DFT results

Compound	Space group	System	Method	Result
GdINa2O6	P21/c	-	r2SCAN meta-GGA	closest I–O contact distance 1.88 angstrom; closest Gd–O contact distance 2.26 angstrom; closest Na–O contact distance 2.38 angstrom
BaCuAsS4	I-4	neutral As-on-Cu antisite, 28-atom cell	r2SCAN meta-GGA	mean outward relaxation of the nearest neighbours around the defect -0.242 angstrom; displacement d_max of the most displaced host atom 0.908 angstrom
Co2Hf4NiPd	Pmm2	-	GAM	electronic density of states near the Fermi level (within about 0.4 eV) 0.786 states/eV per atom
CdPSe3 on BiTeBr	-	-	r²SCAN+rVV10	interlayer binding energy per unit area 10.61 meV Å⁻²; van der Waals gap 3.482 angstrom